Simulation summary

formula, symmetry, system, functional, result
wurtz-stannite AgCd₂GaSe₄, -, electrons as charge carriers, r2SCAN + spin-orbit coupling, Seebeck coefficient at 600 K and a carrier concentration of 1e+18 cm⁻³ -299 μV/K; Seebeck coefficient at 600 K and a carrier concentration of 1e+19 cm⁻³ -129 μV/K
Bi2 O9 Sr1 Ta2, "Aea2, #41", electrons as charge carriers, r2SCAN + spin-orbit coupling, Seebeck coefficient at 600 K and a carrier concentration of 1e+18 cm⁻³ -562 μV/K; Seebeck coefficient at 600 K and a carrier concentration of 1e+19 cm⁻³ -365 μV/K; Seebeck coefficient at 600 K and a carrier concentration of 1e+20 cm⁻³ -184 μV/K; Seebeck coefficient at 600 K and a carrier concentration of 1e+21 cm⁻³ -65 μV/K
α-cristobalite GaPO₄, -, electrons as charge carriers, HSE06 + spin-orbit coupling, Seebeck coefficient at 600 K and a carrier concentration of 1e+18 cm⁻³ -500 μV/K; Seebeck coefficient at 600 K and a carrier concentration of 1e+19 cm⁻³ -304 μV/K; Seebeck coefficient at 600 K and a carrier concentration of 1e+20 cm⁻³ -128 μV/K
SrGaAlSe4, P4/nbm, electrons, r2SCAN + spin-orbit coupling, Seebeck coefficient at 600 K and a carrier concentration of 1e+18 cm⁻³ -453 μV/K; Seebeck coefficient at 600 K and a carrier concentration of 1e+19 cm⁻³ -260 μV/K; Seebeck coefficient at 600 K and a carrier concentration of 1e+20 cm⁻³ -107 μV/K